First-principles data

* trigonal Ca3Sc3Sn2TaO14 (No. 150), at a pressure of 12 GPa: DFT-r2SCAN electron effective mass m* 0.60 mₑ
* monoclinic CsRbGeSe3 (No. 12): r2SCAN+rVV10 electron effective mass m* 1.20 mₑ
* hexagonal UHBr2 (No. 194): r2SCAN+rVV10 electron effective mass m* 8.50 mₑ
* triclinic Mn2FeGaO6 (No. 1): r2SCAN+U electron effective mass m* 1.60 mₑ
* rhombohedral Y3ScO6 (No. 146), under uniaxial strain of -1.6% in the [0001] direction: DFT-PBEsol electron effective mass m* 0.65 mₑ
* orthorhombic Pb4GaTaO8 (No. 65), at a pressure of 4 GPa: DFT-r2SCAN electron effective mass m* 0.35 mₑ
* TaIrSi (F-43m): rev-vdW-DF2 electron effective mass m* 0.26 mₑ
* monoclinic Ba2Hf3S8 (No. 12): DFT-PBEsol (remark: doubtful) electron effective mass m* 0.66 mₑ